Computed values

Task: estimate the r2SCAN+rVV10 result for glassy Te₈₅Sb₁₅.
Answer: Young modulus 19.770 GPa and formation energy 0.081 eV atom⁻¹

Task: estimate the r2SCAN+rVV10 result for glassy H₄₇Si₅₃ (1.778 g/cm3) (remark: a learned potential made the glass).
Answer: Young modulus 48.873 GPa, CN_avg 3.994, average nearest-neighbor bond length 2.339 Å, formation energy 0.160 eV atom⁻¹ and pressure P 1.468 GPa

Task: estimate the r2SCAN+rVV10 result for glassy C₃₆Si₆₄ (2.618 g/cm3) (remark: a learned potential made the glass).
Answer: Young modulus 197.066 GPa, average nearest-neighbor bond length 2.058 Å, formation energy 0.249 eV atom⁻¹ and pressure P -5.315 GPa

Task: estimate the HSE06 result for Ag2HgSiSe4 (space group Pmn21).
Answer: Young modulus 42.1 GPa, rigidity modulus 16 GPa, elastic bulk modulus 48 GPa and A^U 0.31